We ran r2SCAN on Na3Mg2RuO6 (space group No. 12) and found that its 4d orbital population per Ru atom (occupied states) is 5.6, its band center ε_4d − E_VBM of occupied Ru states is -4.02 eV, its 2p orbital population per O atom (occupied states) is 5.2 and its band center ε_2p − E_VBM of occupied O states is -2.42 eV. We ran r²SCAN+rVV10 on KNa2Sb (space group No. 225) (300 K) and found that its median mean free path Λ of thermal energy carriers is 7.1 nm, its median velocity of the phonons responsible for heat conduction is 2.0 km s⁻¹ and its median τ_ph (heat carriers) is 3.2 ps.